Simulation summary

r²SCAN with spin-orbit coupling predicts that Ga4TeSe3 [P63mc] has a spin splitting at the valence edge in r2SCAN of 0.000 meV, a spin splitting at the conduction edge in r2SCAN of 0.000 meV, a linear coefficient of the conduction edge's spin splitting in r2SCAN of 0.07 eV Å, a share of Rashba's pattern in the conduction edge's spins in r2SCAN of 100 % and a share of the conduction edge's spins on one axis in r2SCAN of 50 %.
GGA-PBEsol gives BeZnSe2 [P3m1] (-4.5% uniaxial strain parallel to [0001]) an energy relative to the unstrained cell of 18.18 meV/atom and a uniaxial stress, positive in tension of -6.498 GPa.
r²SCAN predicts that BaSeO3 [P21/m] has an electronic permittivity of 3.20, an ionic permittivity of 6.07, a refractive index of 1.79, a birefringence of 0.097, a reflectance below the gap of 0.080 and an electronic polarisability of 8.82 Å³ per formula unit.
optB88-vdW gives AlHfPtPd [F-43m] (remark: doubtful: it includes the strain energy of another functional's geometry) a formation energy of -1.01 eV per atom.
AM05 predicts that Sc2CdIn [Fm-3m] (remark: without LO-TO splitting) has a highest zone-center phonon of 204 cm⁻¹.
HSE06 gives the (Lu_Hf + S_O) complex in monoclinic HfO2 [P21/c] (remark: a level of Lu_Hf–S_O may be missing) a metastable transition level above valence band (+4/+3) of 0.52 eV, a metastable transition level below conduction band (+4/+3) of 5.17 eV, a metastable transition level above valence band (+3/+2) of 2.17 eV, a metastable transition level below conduction band (+3/+2) of 3.52 eV, a metastable transition level above valence band (+2/+1) of 1.23 eV and a metastable transition level below conduction band (+2/+1) of 4.45 eV.
r²SCAN gives Ga7AlP8 [F-43m] (remark: signs depend on the cell's orientation) an ions' part of the Pockels coefficient (r41) of -0.52 pm/V.
r²SCAN+rVV10 predicts that Tm6CoBi2 [P-62m] has a formation energy of -0.56 eV per atom.
r²SCAN gives CaBi2(O2)(PO4)2 [Fdd2] a field gradient Vzz (Ca) of -1.91 ×10²¹ V/m², a field gradient's asymmetry (Ca) of 0.45, a quadrupole coupling size (Ca) of 1.88 MHz, a highest NQR line (Ca) of 0.395 MHz, a field gradient Vzz (Bi) of -16.9 ×10²¹ V/m² and a field gradient's asymmetry (Bi) of 0.92.
PET-MAD-S 1.6 (machine-learned potential) gives ScW2Si2 [P4/mbm] an elastic constant C44 of 129.7 GPa, a Poisson's ratio (Hill average) of 0.270, a longitudinal speed of sound in a polycrystal of 5.737 km/s, a transverse speed of sound in a polycrystal of 3.218 km/s and an elastic Debye temperature of 431.4 K.
HSE06 predicts that Zr vacancy in PbZrO3 [Pbam] (remark: The perfect crystal gains by a distortion that a defect or a carrier set off in another calculation, so it is probably unstable at 0 K, and these numbers are for the undistorted form) has a transition level above valence band (+4/-2) of 0.66 eV, a transition level below conduction band (+4/-2) of 3.23 eV, a transition level above valence band (-2/-4) of 0.80 eV and a transition level below conduction band (-2/-4) of 3.09 eV.
r²SCAN gives 119Sn Mössbauer spectroscopy of Sr3Ga4Sn4 [Immm] a mean isomer shift against CaSnO3 or SnO2 of 2.10 mm/s.
r²SCAN gives MgRh4Sn3 [I4/mmm] an electrons per atom (filled shells, Rh 4d) of 8.6, a band centre from the Fermi level (filled shells, Rh 4d) of -2.84 eV, an electrons per atom (filled shells, Sn 5s) of 1.3, a band centre from the Fermi level (filled shells, Sn 5s) of -8.85 eV, an electrons per atom (filled shells, Sn 5p) of 2.7 and a band centre from the Fermi level (filled shells, Sn 5p) of -4.59 eV.
r²SCAN gives CaNiAs2 [P4/nmm] a mean Bader charge (Ca) of 1.41 e, a mean Bader charge (Ni) of -0.01 e and a mean Bader charge (As) of -0.70 e.
r²SCAN+D3(BJ) predicts that TiTe3 [P21/m] (+3% uniaxial deformation along [100], cell otherwise fixed) has a density of states within about 0.2 eV of the Fermi level of 0.327 states/eV per atom and a uniaxial stress, positive in tension of 1.834 GPa.
HSE06 predicts that Cs2RbCdF6 [C2/m] has a lowest optical phonon at the zone centre (negative if imaginary) of 28.11 cm⁻¹.
GGA-PBEsol predicts that Sn2Hg4Se5Te [P3m1] has a lowest optical phonon at the zone centre (negative if imaginary) of 19.84 cm⁻¹.
r²SCAN+rVV10 with HSE06 band edges predicts that molybdenum(110)/lithium chloride (110) (rock salt structure) has an electron barrier of 2.95 eV.
GGA-PBEsol predicts that a 2D form of CoI2 (fixed CdI2 cell) has a work function of 5.66 eV.
r²SCAN gives Y8P3OSe4 [R-3m] an interband ε2 (3 eV) of 4.3 and an interband ε2 (5 eV) of 6.8.
r²SCAN predicts that PbZnS2 [I-42d] has a hole mass (harmonic mean over directions) of 0.863 m_e.
r²SCAN predicts that ZrTi [Amm2] has a resistivity times mean free path along worst axis of 28.1 ×10⁻¹⁶ Ω m².
r²SCAN predicts that Sc4TeSe [P21/m] has a resistivity times mean free path along worst axis of 37.6 ×10⁻¹⁶ Ω m² and a spin polarisation of current of 28 %.
LDA predicts that the neutral point defect Mg_Ni in Mg2Ni3B [R-3m] (24-atom supercell, referenced to the pure elements) (remark: doubtful: it includes the strain energy of another functional's geometry) has a formation energy of 1.18 eV.
GGA-PBEsol gives the (116) BaRh2Sn2 surface [I4/mmm] a surface energy of 1.01 J/m².
r²SCAN predicts that AlCrRhO6 [P42nm] has a magnetic moment of 0.00 μB per atom.
r²SCAN+U predicts that MgNi2TeO6 [P21/c] (remark: without LO-TO splitting) has a highest zone-center phonon of 761 cm⁻¹.
G₀W₀@HSE06 gives rock-salt SrSe (using the r2SCAN-rVV10 relaxed structure) a computed least direct gap of 4.82 eV. Experiment gives SrSe (Fm-3m) a smallest direct gap of 4.47 eV (NaCl type, single crystal, 2 K, direct gap at X point).
DD-RSH-CAM predicts that the point defect V_S in RuPS [P21/c] has a transition level above valence band (-1/-2) of 0.75 eV and a transition level below conduction band (-1/-2) of 0.29 eV.
r²SCAN+rVV10 gives AgSbTe [C2/m] a field gradient Vzz (Ag) of -8.79 ×10²¹ V/m², a field gradient's asymmetry (Ag) of 0.05, a field gradient Vzz (Sb) of -30.2 ×10²¹ V/m², a field gradient's asymmetry (Sb) of 0.03, a quadrupole coupling size (Sb) of 396 MHz and a highest NQR line (Sb) of 119 MHz.
r²SCAN predicts that a random alloy of CoAl0.233Zr0.767 [Pm-3m] has a mean sizes of spin moments in atomic spheres (Co) of 1.28 μB and a mean sizes of spin moments in atomic spheres (Zr) of 0.23 μB.
r²SCAN gives CaPd3Ge [P4mm] an elastic constant (C11) of 147 GPa, an elastic constant (C12) of 64.4 GPa, an elastic constant (C13) of 96.6 GPa, an elastic constant (C33) of 179 GPa, an elastic constant (C44) of 38.1 GPa and an elastic constant (C66) of 45.7 GPa.